r2SCAN predicts that Ba5SrMg6 [Immm] has a C44 of 17.9 GPa, a C55 of 5.3 GPa and a C66 of 17.9 GPa. r2SCAN predicts that La2Rh6Sb [C2/m] has a C46 of -9.1 GPa.